[DFT-r2SCAN] Cs2UI6 [P-3m1]: volume of the conventional unit cell (9 atoms) = 432.2 Å³, volume per atom = 48.02 Å³
[DFT-HSE06] MgHf2O5 [Cmcm]: volume of the conventional unit cell = 424.6 Å³, number of formula units Z = 4
[PET-OMat-S (machine-learned potential)] RbIr2As2 [I4/mmm]: volume of the conventional unit cell (Z = 2) = 235.4 Å³
[DFT-r2SCAN] HfTi2Ge2 [P4/mbm]: volume of the conventional unit cell (10 atoms) = 168.9 Å³
[MS2] CsGeSb [P3m1]: volume of the conventional unit cell (3 atoms) = 107.2 Å³, volume per atom = 35.74 Å³
[DFT-r2SCAN] La2In3Sn3 [Pmmm]: volume of the conventional unit cell = 219.0 Å³, number of atoms in the cell = 8
[PET-MAD-S 1.6 (machine-learned potential)] WMo3C4 [Imm2]: volume of the conventional unit cell (16 atoms) = 167.1 Å³, volume per atom = 10.44 Å³
[DFT (LDA)] Ge2V2Te5 [P-3m1]: volume of the conventional unit cell (9 atoms) = 214.5 Å³
[r2SCAN+D3(BJ)-ATM] Ga6AlPSb6 [Imm2]: volume of the conventional unit cell (28 atoms) = 760.1 Å³, volume per atom = 27.15 Å³
[CHGNet 0.3.0 (machine-learned potential)] TaVO5 [P21/m]: volume of the conventional unit cell = 187.5 Å³, number of formula units Z = 2
[PET-MAD-S 1.6 (machine-learned potential)] NbWSi4 [P-1]: volume of the conventional unit cell (6 atoms) = 83.37 Å³
[r2SCAN+U, at 300 K with vibrations] GdFeO3-type YTiO3: volume of the conventional unit cell = 235.4 Å³, number of formula units Z = 4